DFT results

| crystal | symmetry | theory | ΔE_hull [meV per atom] | cohesive energy Ec [eV per atom] | calculated density [g cm⁻³] |
|---|---|---|---|---|---|
| C₁₀H₁₂O₄ | P2₁, #4 | r2SCAN+rVV10 | 176 | 4.85 | 1.48 |